DFT results

crystal & space group & functional & result \\
\hline
VTa$_{3}$S$_{6}$ & P6$_{3}$22 & r²SCAN+rVV10 & maximum spin polarization of the current over all directions 0.0 %; maximum altermagnetic spin splitting 0.00 eV; mean altermagnetic spin-splitting energy ⟨ΔE⟩ 0.000 eV; E(lowest non-altermagnetic order) − E(lowest altermagnetic order) -1.7 meV per magnetic atom \\
BaCu2O3 & I41/amd & DFT-r2SCAN & maximum spin polarization of the current over all directions 0.0 %; maximum altermagnetic spin splitting 0.00 eV; mean altermagnetic spin-splitting energy ⟨ΔE⟩ 0.000 eV; E(lowest non-altermagnetic order) − E(lowest altermagnetic order) -8.8 meV per magnetic atom \\
GaFeLu & Ama2 & DFT-r2SCAN & maximum spin polarization of the current over all directions 0.0 %; maximum altermagnetic spin splitting 0.00 eV; mean altermagnetic spin-splitting energy ⟨ΔE⟩ 0.000 eV; E(lowest non-altermagnetic order) − E(lowest altermagnetic order) -5.3 meV per magnetic atom \\
SnNiO$_{3}$ & R-3 & r²SCAN+U & maximum spin polarization of the current over all directions 0.0 %; maximum altermagnetic spin splitting 0.00 eV; mean altermagnetic spin-splitting energy ⟨ΔE⟩ 0.000 eV \\
Fe$_{3}$Sb$_{4}$O$_{6}$F$_{6}$ & R3m & r²SCAN+U & maximum spin polarization of the current over all directions 0.0 %; maximum altermagnetic spin splitting 0.00 eV; mean altermagnetic spin-splitting energy ⟨ΔE⟩ 0.000 eV \\
CoSb$_{2}$O$_{6}$ & P4$_{2}$/mnm & r²SCAN+U & maximum spin polarization of the current over all directions 0.0 %; maximum altermagnetic spin splitting 0.00 eV; mean altermagnetic spin-splitting energy ⟨ΔE⟩ 0.000 eV; E(lowest non-altermagnetic order) − E(lowest altermagnetic order) -5.3 meV per magnetic atom \\
LiMnFeO4 & Cc & r²SCAN+U & maximum spin polarization of the current over all directions 0.0 %; maximum altermagnetic spin splitting 0.00 eV; mean altermagnetic spin-splitting energy ⟨ΔE⟩ 0.000 eV; E(lowest non-altermagnetic order) − E(lowest altermagnetic order) -11.0 meV per magnetic atom \\
layered double perovskite MnCs$_{4}$Sb$_{2}$Cl$_{12}$ & - & r²SCAN+U+rVV10 & maximum spin polarization of the current over all directions 0.0 %; maximum altermagnetic spin splitting 0.00 eV; mean altermagnetic spin-splitting energy ⟨ΔE⟩ 0.000 eV \\
Rb2NaCuF6 & Fm-3m & DFT-r2SCAN & maximum spin polarization of the current over all directions 0.0 %; maximum altermagnetic spin splitting 0.00 eV; mean altermagnetic spin-splitting energy ⟨ΔE⟩ 0.000 eV \\
MnNiO$_{3}$ & R3c & r²SCAN+U & maximum spin polarization of the current over all directions 0.0 %; maximum altermagnetic spin splitting 0.00 eV; mean altermagnetic spin-splitting energy ⟨ΔE⟩ 0.000 eV; E(lowest non-altermagnetic order) − E(lowest altermagnetic order) -23.2 meV per magnetic atom \\
MoPrBa$_{2}$O$_{6}$ & C2/m & r²SCAN+U & maximum spin polarization of the current over all directions 0.0 %; maximum altermagnetic spin splitting 0.00 eV; mean altermagnetic spin-splitting energy ⟨ΔE⟩ 0.000 eV \\
AcCoO3 & Imma & r²SCAN+U & maximum spin polarization of the current over all directions 0.0 %; maximum altermagnetic spin splitting 0.00 eV; mean altermagnetic spin-splitting energy ⟨ΔE⟩ 0.000 eV; E(lowest non-altermagnetic order) − E(lowest altermagnetic order) -62.0 meV per magnetic atom \\
Rb2FeScO4 & Pc & r²SCAN+rVV10 & maximum spin polarization of the current over all directions 0.0 %; maximum altermagnetic spin splitting 0.00 eV; mean altermagnetic spin-splitting energy ⟨ΔE⟩ 0.000 eV; E(lowest non-altermagnetic order) − E(lowest altermagnetic order) -0.3 meV per magnetic atom \\
Fe(OH)F & Pnma & DFT-r2SCAN & maximum spin polarization of the current over all directions 0.0 %; maximum altermagnetic spin splitting 0.00 eV; mean altermagnetic spin-splitting energy ⟨ΔE⟩ 0.000 eV; E(lowest non-altermagnetic order) − E(lowest altermagnetic order) -176.7 meV per magnetic atom \\
double perovskite RuYbSr$_{2}$O$_{6}$ & - & DFT-r2SCAN & maximum spin polarization of the current over all directions 0.0 %; maximum altermagnetic spin splitting 0.00 eV; mean altermagnetic spin-splitting energy ⟨ΔE⟩ 0.000 eV; E(lowest non-altermagnetic order) − E(lowest altermagnetic order) -1.1 meV per magnetic atom \\
FeCuCa$_{2}$O$_{3}$S & P4/nmm & DFT-r2SCAN & maximum spin polarization of the current over all directions 0.0 %; maximum altermagnetic spin splitting 0.00 eV; mean altermagnetic spin-splitting energy ⟨ΔE⟩ 0.000 eV \\
CuMn$_{2}$NaAs$_{2}$ & Amm2 & DFT-r2SCAN & maximum spin polarization of the current over all directions 0.0 %; maximum altermagnetic spin splitting 0.00 eV; mean altermagnetic spin-splitting energy ⟨ΔE⟩ 0.000 eV \\
PdCo$_{3}$F$_{12}$ & P-1 & r²SCAN+U & maximum spin polarization of the current over all directions 0.0 %; maximum altermagnetic spin splitting 0.00 eV; mean altermagnetic spin-splitting energy ⟨ΔE⟩ 0.000 eV \\
PdCuO$_{2}$ & I4$_{1}$/amd & DFT-r2SCAN & maximum spin polarization of the current over all directions 38 %; maximum altermagnetic spin splitting 0.54 eV; mean altermagnetic spin-splitting energy ⟨ΔE⟩ 0.096 eV; E(lowest non-altermagnetic order) − E(lowest altermagnetic order) 20.7 meV per magnetic atom \\